{"compound": "RuW2Se4", "space_group": "P-1, #2", "system": "99Ru Mössbauer spectroscopy", "method": "r²SCAN", "δ_IS (Ru, rel. to Ru metal) [mm/s]": -0.42, "quadrupole coupling eQV_zz at the Ru site [mm/s]": -0.26, "principal component of the electric field gradient at the ruthenium site [×10²¹ V/m²]": -3.41, "Ru-site field-gradient asymmetry parameter": 0.79}
{"compound": "ilmenite-type ZnGeO3", "space_group": "R-3", "method": "r²SCAN+U", "net magnetization [μB per atom]": 0.00}
{"compound": "Cd2Zn4S3Se3", "space_group": "P3m1, #156", "method": "r²SCAN", "frequency of the lowest Γ-point optical mode (negative values denote imaginary frequencies) [cm^-1]": 27.58}
{"compound": "SrZrxSn1−xO3 (x = 0.25)", "space_group": "Pnma, #62", "system": "random-alloy phase", "method": "r²SCAN", "average zirconium–oxygen nearest-neighbour (NN) separation [Å]": 2.09, "average tin–oxygen nearest-neighbour (NN) separation [Å]": 2.06}